formula  space group  method  r²SCAN orientation-averaged coefficient of linear thermal expansion at 300 K [×10⁻⁶ K⁻¹]  mean linear CTE (300–1000 K, r2SCAN) [×10⁻⁶ K⁻¹]  r2SCAN Grüneisen parameter γ at 300 K  αV BT (300 K, r²SCAN) [MPa/K]
CuSn2As3  Cc  r2SCAN, quasi-harmonic to first order  7.2  7.7  0.87  1.34